| crystal | symmetry | case | method | remark | calculated bandgap [eV] | experiment |
|---|---|---|---|---|---|---|
| Ca₂GeO₄ | Cmce | - | r2SCAN | - | 4.1 | - |
| In₂AlGaO₆ | Cm | - | PBEsol | - | 2.0 | - |
| BaCr₂O₄ | P2₁/m | - | r2SCAN | - | 2.1 | - |
| VO2 | Pmc21 | +1.5% biaxial strain in the (001) plane | LDA | not the ground state | 0.0 | unstrained VO2 (phase not stated): band gap = 0.6 eV (insulating phase) |
| UTeO₆ | P2₁/c | - | HSE06+D3 | - | 3.4 | - |
| Lu10O11(SeO3)4 | P1 | - | HSE06 | - | 5.0 | - |
| Ru₃Al₂Ge₃ | P1̄ | - | r2SCAN | - | 0.0 | - |
| RbGaGe2O6 | Fdd2 | - | r2SCAN | - | 3.9 | - |
| PdBrF | P21 | - | HSE06 | - | 2.0 | - |
| AlBPSb | P3m1 | +2.4% [0001] uniaxial strain | PBE0 | - | 1.8 | - |
| CaSiN₂ | P6̄m2 | - | optB88-vdW | - | 0.0 | CaSiN2 (orthorhombic, Pbca): optical gap = 4.16 eV (approximate value, diffuse reflection spectrum) |
| La₂BiH₃ | P3̄m1 | - | HSE06 with spin-orbit coupling | - | 0.8 | - |
| ScAlN2 | P3m1 | - | HSE06 | - | 4.1 | - |
| PbSnSSe | R3m | [11̄00], [0001] shear strain component = +6.75% | HSE06 | - | 0.4 | - |
| GaBNP | P3m1 | (0001) biaxial strain, ε = +3.6% | PBE | - | 0.2 | - |
| KYNi₃As₃O | P4/nmm | - | PBEsol | - | 0.0 | - |
| LaAuSiH | P3m1 | - | PBEsol | - | 0.0 | - |
| RuBe₂ | P6̄2m | spin-paired calculation | r2SCAN | - | 0.0 | RuBe2 (phase not stated): band gap = 0 eV (a metal, no gap) |
| KNaH₂ | I4₁/amd | - | HSE06+D3 | - | 4.3 | - |
| Ba₂Pd₃O₄Cl₂ | C2/m | spin-paired calculation | r2SCAN+rVV10 | - | 0.2 | - |
| ZnGeN₂ | R3̄m | (0001) biaxial strain, ε = -1.2% | HSE06@PBE | - | 2.1 | ZnGeN2 (Pna21): band gap = 3.4 eV (vapor-liquid-solid grown, photoluminescence) |
| NbSeI | R3m | - | HSE06 | - | 1.1 | - |
| osarsite (OsAsS) | P2₁/c | - | rev-vdW-DF2 | - | 1.2 | optical gap = 1.3 eV (298 K, approximate value, diffuse reflectance) |
| Be₄In₅Ir₃S₁₆ | R3̄m | - | r2SCANh | - | 2.0 | - |
| KZrAsS | R3m | - | HSE06 | - | 0.9 | - |
| zinc blende GaP | F4̄3m | - | HSE06@PBE | - | 2.3 | band gap = 2.2 eV |
| wurtzite AlP | P63mc | - | HSE06 | - | 2.7 | AlP (sphalerite, F-43m): band gap = 2.5 eV (298 K) |
| YScInN₃ | P3m1 | - | GW (G0W0@LDA) | - | 2.2 | - |
| Rb₃OCl | I4/mcm | - | HSE06 | - | 1.9 | - |
| SiBPO6 | C2 | - | an optimally tuned hybrid | - | 10.7 | - |
| Na₂BaMg(PO₄)₂ | P3̄ | - | r2SCAN | - | 6.1 | - |
| Ba₃SrSn₃Si | Amm2 | - | r2SCAN | - | 0.0 | - |